First-principles data

Q: What does r2SCAN shifted to the HSE06 gap give for Ba2YO3F (#129)?
A: The ordinary index n_o at 589 nm (E ⊥ c) is 1.85 and the real part of the refractive index for E ∥ c at 589 nm is 1.87.

Task: estimate the r2SCAN result for ZrPdAu4 (#12).
Answer: wavelength at the reflectance minimum 520 nm and reflectivity at the dip 48 %

Task: estimate the r2SCAN+rVV10 result for ZnRuF7 (#147).
Answer: calculated band-gap energy 2.05 eV

Q: What does WC give for ordered Cs0.5Rb0.5LaO2 (#187) (-1.5% biaxial strain parallel to (0001))?
A: The volume per atom is 19.5 A^3/atom.

Task: estimate the HSE06+D3 result for HfSn3S6Se2 (#156) (+3% biaxial strain parallel to (10-10)).
Answer: volume per atom 25.4 A^3/atom

Task: estimate the r2SCAN+rVV10 result for Ba2Zn (I4/mmm).
Answer: magnitude of the Zn quadrupole coupling constant 2.95 MHz and highest-frequency Zn NQR line 0.886 MHz

Q: What does r2SCAN give for IrSi64 (#166)?
A: The density of states at the Fermi level with spin-orbit coupling is 0.14 per eV per atom and the SOC-corrected cohesive energy is 4.64 eV per atom.

Task: estimate the r2SCAN+rVV10 result for Cs2Cu2US4 (#12).
Answer: hole effective mass along the b axis 0.64 m0

Task: estimate the r2SCAN + SOC result for conduction-band electrons in ordered Ga0.5Al0.5As0.5P0.5 (#160).
Answer: max. power factor/τ (T = 300 K) 14 ×10¹⁰ W/(m K² s), max. power factor/τ (T = 600 K) 52 ×10¹⁰ W/(m K² s) and max. power factor/τ (T = 900 K) 100 ×10¹⁰ W/(m K² s)

Task: estimate the PBEsol result for Sr2TiNbO6 (#87).
Answer: ΔH_f -3.11 eV per atom

Q: What does r2SCAN give for Y2Mg2Ag (#139)?
A: The unscreened Drude plasma frequency ħω_p is 3.90 eV, the lowest unscreened intraband plasma energy over electric-field directions is 3.15 eV, the lowest bulk plasmon energy is 11.46 eV, the LSPR quality factor −ε′/ε″ (λ = 633 nm) is 0.47, the solar absorptance α_s (opaque) is 37 % and the T_vis of a 10 nm film is 30 %.

Task: estimate the r2SCAN with HSE06 band edges result for a S_N center in beta-silicon nitride (#176) (crystallographic site 2c: x/a = 1/3, y/b = 2/3, z/c = 0.25).
Answer: 0–0 transition energy for hole capture starting from charge state -1 3.77 eV, Franck–Condon shift for hole capture at charge -1 1.15 eV, mean phonon energy ħω for hole capture at q = -1 72 meV, classical energy barrier for hole capture by multiphonon emission at charge -1 1.50 eV, emission maximum assuming radiative hole capture by a center of charge -1 2.62 eV and spectral width of the emission at T = 300 K (h⁺ capture, initial q = -1) 0.72 eV